- Al8Mn4La (#139): r2SCAN meta-GGA conventional cell volume (Z = 2) 420.7 Å³
- BiTe2 (#12): r²SCAN+D3(BJ) unit-cell volume 843.1 Å³, number of formula units Z 8, volume per atom 35.13 Å³
- In2Bi2O7 (#227): r2SCAN meta-GGA unit cell volume 1210 Å³, number of atoms in the cell 88
- B2Se3 (#152): DFT (PBEsol) volume of the unit cell (15 atoms) 314.8 Å³